Computed values

1. rock-salt ScN [Fm-3m]: DFT-LDA cell volume V 86.99 Å³, number of atoms in the cell 8
2. L21 AlFe2Ta: GGA-PBE cell volume V (Z = 4) 207.5 Å³
3. N2ScV [R-3m]: r2SCAN meta-GGA cell volume V (hexagonal axes) 120.0 Å³, number of atoms in the cell 12
4. GePa2S [P4/mmm]: r2SCAN meta-GGA cell volume V (4 atoms) 92.08 Å³